First-principles data

La6GeSe3S2 (C2/m) / r²SCAN+rVV10 / conventional cell volume 663.8 Å³ / number of formula units Z 2 / volume per atom 27.66 Å³
ScTiCo4Ga6 (Amm2) / MACE-MPA-0 (machine-learned potential) / unit-cell volume 344.1 Å³ / number of formula units Z 2
MgFeScO4 (R3m) / r²SCAN+U / cell volume (hexagonal axes) 240.0 Å³ / number of formula units Z 3
AlTaNbW5 (Pm) / hybrid DFT (HSE06) / volume of the unit cell (8 atoms) 129.5 Å³
Rb2NaLiCa4I12 (C2/m) / DFT (r2SCAN) / conventional cell volume 3542 Å³ / number of formula units Z 4 / volume per atom 44.28 Å³
Ga2AlBP4 (Amm2) / hybrid DFT (HSE06) / unit cell volume (Z = 2) 289.2 Å³
Lu2Ni8ZnAu (P-4m2) / N12 / volume of the unit cell (Z = 1) 158.3 Å³ / volume per atom 13.19 Å³
MgCdZn2Te3Se (Cm) / DFT (r2SCAN) / unit-cell volume 475.9 Å³ / number of atoms in the cell 16
SiZr2TiO8 (Cmm2) / MACE-MPA-0 (machine-learned potential) / conventional cell volume (24 atoms) 268.2 Å³
6H-ZnS / PET-OMAD-S (machine-learned potential) / cell volume V 230.7 Å³ / number of atoms in the cell 12
CuO2F (C2221) / SevenNet-0 (machine-learned potential) / cell volume 191.7 Å³ / number of formula units Z 4
perovskite NaMnF3 / hybrid DFT (HSE06) / volume of the conventional unit cell (Z = 4) 256.6 Å³ / volume per atom 12.83 Å³